{"compound": "orthorhombic CeYS₃", "space_group": "Pnma", "method": "r2SCAN shifted to the HSE06 gap", "n (E ∥ a, λ = 589 nm)": 2.61, "index of refraction for b-polarized light (589 nm)": 2.51, "index of refraction for c-polarized light (589 nm)": 2.59}
{"compound": "Cs4BaV6O18", "space_group": "R3c", "method": "r2SCAN shifted to the HSE06 gap", "RI at 589 nm (polarization ⊥ c)": 1.88, "index of refraction for c-polarized light (589 nm)": 1.89}
{"compound": "rhombohedral Sr₃Ce(CO₃)₃(PO₄)", "space_group": "R3m", "method": "r2SCAN+U shifted to the HSE06 gap", "RI at 589 nm (polarization ⊥ c)": 1.67, "index of refraction for c-polarized light (589 nm)": 1.58, "observed": "refractive index = 1.708 (daqingshanite-(Ce), trigonal, single crystal, at 589 nm, in the basal plane), refractive index = 1.609 (daqingshanite-(Ce), trigonal, single crystal, at 589 nm, along c)"}
{"compound": "orthorhombic PbVO₂(SeO₃)F", "space_group": "Pbca", "method": "r2SCAN shifted to the HSE06 gap", "n (E ∥ a, λ = 589 nm)": 2.09, "index of refraction for b-polarized light (589 nm)": 2.26, "index of refraction for c-polarized light (589 nm)": 2.07}
{"compound": "monoclinic Ba₂CaCoV₂F₁₄", "space_group": "C2/c", "method": "r2SCAN+U shifted to the HSE06 gap", "principal refractive index at 589 nm (axis inclined 26° to c)": 1.54, "index of refraction for b-polarized light (589 nm)": 1.55, "RI at 589 nm (vibration direction 28° from a)": 1.56}
{"compound": "monoclinic Cs₂Hg₃F₈", "space_group": "C2/m", "method": "r2SCAN shifted to the HSE06 gap", "RI at 589 nm (vibration direction 7° from a)": 1.56, "RI at 589 nm (close to the ab-plane normal)": 1.58, "index of refraction for b-polarized light (589 nm)": 1.59}
{"compound": "tetragonal PoF₄", "space_group": "I4₁/amd", "method": "r2SCAN shifted to the HSE06 gap + spin-orbit coupling", "RI at 589 nm (polarization ⊥ c)": 1.91, "index of refraction for c-polarized light (589 nm)": 1.86}
{"compound": "monoclinic NaCrVSe₄", "space_group": "Pm", "method": "r2SCAN shifted to the HSE06 gap", "principal refractive index at 589 nm (axis inclined 8° to c)": 2.68, "index of refraction for b-polarized light (589 nm)": 2.98, "principal refractive index at 589 nm (axis close to the bc-plane normal)": 3.32}
{"compound": "CoCrO4·H2O", "space_group": "C2/c", "method": "r2SCAN+U shifted to the HSE06 gap", "principal refractive index at 589 nm (axis inclined 7° to c)": 2.16, "index of refraction for b-polarized light (589 nm)": 2.29, "principal refractive index at 589 nm (axis close to the bc-plane normal)": 2.40}
{"compound": "WOBr4", "space_group": "I4/m", "method": "r2SCAN+rVV10 shifted to the HSE06 gap", "RI at 589 nm (polarization ⊥ c)": 4.58, "index of refraction for c-polarized light (589 nm)": 3.45}
{"compound": "monoclinic SrCuSbSe₃", "space_group": "P2₁/m", "method": "r2SCAN+rVV10 shifted to the HSE06 gap", "RI at 589 nm (vibration direction 25° from a)": 3.47, "principal refractive index at 589 nm (axis inclined 38° to c)": 3.83, "index of refraction for b-polarized light (589 nm)": 3.84}
{"compound": "monoclinic C₁₂H₁₈IN", "space_group": "P2₁", "method": "r2SCAN+rVV10 shifted to the HSE06 gap", "principal refractive index at 589 nm (axis inclined 22° to c)": 1.64, "index of refraction for b-polarized light (589 nm)": 1.82, "RI at 589 nm (vibration direction 29° from a)": 1.83}
{"compound": "Sr6MgRu2O12", "space_group": "C2/m", "method": "r2SCAN shifted to the HSE06 gap", "refractive index n for 589 nm light polarised normal to (001)": 2.30, "index of refraction for b-polarized light (589 nm)": 2.55, "n (E ∥ a, λ = 589 nm)": 2.58}
{"compound": "orthorhombic KPdPuS₃", "space_group": "Cmcm", "method": "r2SCAN shifted to the HSE06 gap", "n (E ∥ a, λ = 589 nm)": 2.71, "index of refraction for b-polarized light (589 nm)": 2.51, "index of refraction for c-polarized light (589 nm)": 2.89}
{"compound": "C3H6N8", "space_group": "P-1", "method": "r2SCAN+rVV10 shifted to the HSE06 gap", "index of refraction at 589 nm along a principal axis tilted 33° from b": 1.54, "RI at 589 nm (vibration direction 5° from a)": 1.92, "principal refractive index at 589 nm (axis inclined 25° to c)": 2.00}
{"compound": "monoclinic AlH₂P₃O₁₀", "space_group": "P2₁/c", "method": "r2SCAN shifted to the HSE06 gap", "RI at 589 nm (vibration direction 27° from a)": 1.55, "index of refraction for b-polarized light (589 nm)": 1.56, "principal refractive index at 589 nm (axis inclined 50° to c)": 1.57}
{"compound": "Sr2AgSbO6", "space_group": "P21/c", "method": "r2SCAN shifted to the HSE06 gap", "index of refraction for c-polarized light (589 nm)": 1.92, "index of refraction for b-polarized light (589 nm)": 2.69, "refractive index at 589 nm normal to the bc plane": 2.96}
{"compound": "Nb3I7Br", "space_group": "Cm", "method": "r2SCAN+rVV10 shifted to the HSE06 gap", "refractive index n for 589 nm light polarised normal to (001)": 2.76, "index of refraction for b-polarized light (589 nm)": 3.36, "n (E ∥ a, λ = 589 nm)": 3.48}
{"compound": "monoclinic CsTl₅Br₆", "space_group": "C2/m", "method": "r2SCAN+rVV10 shifted to the HSE06 gap", "RI at 589 nm (vibration direction 29° from a)": 2.18, "index of refraction for b-polarized light (589 nm)": 2.18, "principal refractive index at 589 nm (axis inclined 48° to c)": 2.19}
{"compound": "KInGeO4", "space_group": "P21/m", "method": "r2SCAN shifted to the HSE06 gap", "RI at 589 nm (close to the ab-plane normal)": 1.73, "index of refraction for b-polarized light (589 nm)": 1.75, "RI at 589 nm (vibration direction 8° from a)": 1.81}
{"compound": "cristobalite-like GeSe₂", "space_group": "I4̄2d", "method": "r2SCAN+rVV10 shifted to the HSE06 gap", "RI at 589 nm (polarization ⊥ c)": 2.95, "index of refraction for c-polarized light (589 nm)": 2.91, "observed": "GeSe2 (phase not stated): refractive index = 2.65 (at 589 nm, least principal value)"}
{"compound": "orthorhombic Sr₂CeMgS₅", "space_group": "Cmc2₁", "method": "r2SCAN shifted to the HSE06 gap", "n (E ∥ a, λ = 589 nm)": 2.67, "index of refraction for b-polarized light (589 nm)": 2.68, "index of refraction for c-polarized light (589 nm)": 2.49}
{"compound": "RbFeSeS", "space_group": "C2/m", "method": "r2SCAN+rVV10 shifted to the HSE06 gap", "principal refractive index at 589 nm (axis close to the bc-plane normal)": 2.41, "principal refractive index at 589 nm (axis inclined 9° to c)": 2.96, "index of refraction for b-polarized light (589 nm)": 3.02}
{"compound": "rhombohedral La₃YS₆", "space_group": "R3̄", "method": "r2SCAN+rVV10 shifted to the HSE06 gap", "RI at 589 nm (polarization ⊥ c)": 2.43, "index of refraction for c-polarized light (589 nm)": 2.39}